Calculated properties

strained cells' stresses (r²SCAN+rVV10) run on Cd2ZnSe3 (space group No. 44) finished: P-wave modulus M as provided to AMSET = 82 GPa
strained cells' stresses (r²SCAN+rVV10) run on berndtite (SnS2) (space group No. 164) finished: P-wave modulus M as provided to AMSET = 66 GPa